First-principles data

When Nb₂Fe₃Al in P6₃/mmc is calculated with PBEsol, the volume per atom is 13.2 A^3/atom. We ran PBEsol on CoPd₅ in P6̄m2 ((0001) in-plane biaxial strain of -0.8%) and found that its volume per atom is 13.9 A^3/atom. We ran r2SCAN on Ti₄Ta₄CrMo in P1̄ ((001) in-plane biaxial strain of -3.6%) and found that its volume per atom is 16.0 A^3/atom. When Ti₆RhBi₂ in P6̄2m is calculated with r2SCAN, the volume per atom is 18.9 A^3/atom. We ran r2SCAN on Ca2Al in C2/m and found that its volume per atom is 34.6 A^3/atom. We ran PET-MAD-S 1.6+D3(BJ) (machine-learned potential) on LiCaGaF₆ in P312 and found that its volume per atom is 11.9 A^3/atom. We ran r2SCAN on Ca₂Fe₇O₁₁ in C2/m and found that its volume per atom is 10.5 A^3/atom. When Pb₂HfO₄ in I4/mmm is calculated with r2SCAN, the volume per atom is 16.6 A^3/atom. When Ti4Si3Pt in Cmmm is calculated with r2SCAN, the volume per atom is 14.5 A^3/atom. When Co₇Pt in Fmm2 is calculated with PET-OMat-S (machine-learned potential), the volume per atom is 11.5 A^3/atom. When KGdCuO₃ in C2/m is calculated with r2SCAN+U+rVV10, the volume per atom is 14.2 A^3/atom. When LiY2Mg2AlB12 in Pnma is calculated with r2SCAN, the volume per atom is 9.9 A^3/atom.